glassy AsTe by r2SCAN+rVV10 (remark: a learned potential made the glass) → vibrational entropy at 300 K 5.48 k_B per atom, zero-point energy 21.8 meV/atom
melt-quenched amorphous Fe-Co-B (24 at.% Co and 20 at.% B, balance Fe) by DFT-r2SCAN (remark: a learned potential made the glass) → vibrational entropy at 300 K 3.02 k_B per atom, zero-point energy 48.3 meV/atom
AgIn₂ with Pt substituted for 4 of the 8 Ag atoms and Al for 5 of the 16 In atoms by DFT-r2SCAN (remark: it fails the test of stability) → volume change on forming from the elements -3.47 %, heat of formation -0.272 eV/atom, energy above competing phases 0.18 eV/atom
orthorhombic MgNiIn (Pnma) by DFT-r2SCAN → energy above hull 31 meV/atom, cohesive energy 3.11 eV/atom, states at Fermi level 0.40 per eV per atom, unenhanced Sommerfeld coefficient 2.85 mJ/(mol K²), density 5.82 g/cm³